First-principles data

crystal & symmetry & system & functional & remark & result \\
\hline
(11-20)-oriented In$_{3}$Te$_{2}$ surface & R-3m & 8.6 Å thick layer & r²SCAN & doubtful: it includes the strain energy of another functional's geometry & surface energy 0.29 J/m^2 \\
YOsH$_{6}$ & R-3m & - & GGA-PBEsol & - & C$_{13}$ 69.18 GPa; C$_{33}$ 89.62 GPa; C$_{44}$ 31.98 GPa; Poisson's ratio (Voigt–Reuss–Hill average) 0.388; speed of sound (longitudinal, polycrystalline) 3.818 km/s; isotropic aggregate V$_{S}$ 1.632 km/s \\
low-temperature argyrodite Li$_{6}$AsS$_{5}$I & - & - & r²SCAN shifted to the HSE06 gap & - & zero-frequency electronic refractive index 2.03; clamped-ion dielectric permittivity ε(∞) 4.13; refractive index at a wavelength of 589 nm 2.11; optical anisotropy Δn in the long-wavelength limit 0.013; birefringence (λ = 589 nm) 0.017; direct-transition absorption onset at α = 1 × 10⁴ cm⁻¹ 3.32 eV \\
CuGaTeSe & I2$_{1}$2$_{1}$2$_{1}$ & - & r²SCAN+SOC & The undoped crystal's own electrons and holes change the coefficient by 10 μV/K or more up to 10¹⁸ per cm³ at 600 K and up to 10¹⁹ at 900 K, and the second set's often at heavier doping and lower temperature too. Those values, of which some even have their sign reversed, hang on the gap, and on giving electrons and holes the same relaxation time. r2SCAN usually makes a gap too narrow. HSE06 gives these bands a gap of 1.09 eV & S (undoped, τ ∝ 1/DOS, 300 K) -779 μV/K; S (undoped, τ ∝ 1/DOS, 600 K) -382 μV/K; S (undoped, τ ∝ 1/DOS, 900 K) -249 μV/K \\
Sr2Cu(BO3)2 & P21/c & at 300 K & r²SCAN & - & lattice thermal conductivity along the a axis 2.7 W/mK; b-axis lattice thermal conductivity 3.6 W/mK; lattice thermal conductivity κ$_{l}$ in the c direction 3.8 W/mK \\
Bi2MgO5 & Pbca & Mg vacancy & r²SCAN with HSE06 band edges & further charges may be stable & number of unpaired spins in charge state +3 1; number of unpaired spins in charge state 0 0.00; number of unpaired spins in charge state -2 0.00 \\
SrScInSnO$_{6}$ & R3 & - & r²SCAN+D3(BJ)-ATM & - & calculated smallest direct gap 3.334 eV \\
alpha-aluminum oxide & R-3c & O interstitial adjacent to Si on the Al site & HSE06 & - & metastable (2−/3−) level relative to the valence band maximum 7.32 eV; metastable (2−/3−) level's depth below the conduction band minimum 0.79 eV \\
Ba6BiP3 & P21/m & - & r²SCAN+rVV10 & - & E above hull 18 meV/atom; cohesive energy (E$_{coh}$) 3.88 eV per atom; mass per unit volume 4.66 g/cc; ΔH$_{f}$ (incl. SOC) -1.219 eV per atom \\
CuMn2Ti3(PO4)6 & P1 & - & r²SCAN+U shifted to the HSE06 gap & - & direct-transition absorption onset at α = 1 × 10⁴ cm⁻¹ 4.32 eV; calculated absorption threshold measured from the band-gap energy 0.93 eV; direct-transition absorption onset at α = 10 × 10⁴ cm⁻¹ 5.59 eV; optical absorption coefficient for vertical transitions at a wavelength of 589 nm 0.00 per μm; maximum theoretical PV efficiency for a 0.5-micrometer-thick absorber (direct absorption only) 0.2 % \\
Cu$_{2}$GeS$_{3}$ (copper germanium sulfide) & Imm2 & Si on the Cu site, dopant: Si, 10% & HSE06 & - & electronic DOS in a window of about ±0.4 eV centered on the Fermi energy 0.098 states/eV per atom \\
crystalline Ni$_{3}$Ti/a-HfO$_{2}$ gate stack & - & - & r²SCAN & a learned potential made the glass; this method failed its lab check & metal gate effective work function 4.045 eV \\
HgCd$_{5}$O$_{6}$ & C2/m & - & HSE06+SOC & - & hole effective mass along the heaviest direction 6.2 m_e; m$_{dh}$* 2.2 m_e; valence band effective density of states N$_{v}$ at room temperature 8e+19 cm⁻³ \\
NaCaFeO$_{2}$F$_{2}$ & P4/nmm & - & r²SCAN+U & - & modulus of elasticity in shear 40 GPa; elastic modulus 105 GPa \\
Ba$_{2}$Pd$_{2}$Al & Fdd2 & - & rev-vdW-DF2 & - & enthalpy of formation -0.60 eV per atom \\
Al$_{6}$(BO$_{3}$)$_{5}$F$_{3}$ & P6$_{3}$/m & - & r²SCAN & - & electron DOS effective mass 0.61 m_e; effective density of states in the conduction band at room temperature 1.2e+19 cm⁻³; energy of the next conduction band above the lowest one 0.57 eV; hole effective mass 6.7 m_e; m$_{dh}$* 9.6 m_e; valence band effective density of states N$_{v}$ at room temperature 7.4e+20 cm⁻³ \\